crystal, space group, method, result
K2NaMnBr5, Cmc21, r2SCAN+U+rVV10, "hole effective mass along the b axis 11 m0; c-axis hole mass m_h,c 14 m0; hole effective mass along the a axis 21 m0"
ScRhIn, "Cmcm, orthorhombic", DFT-r2SCAN, cell volume per atom 18.8 Å3/atom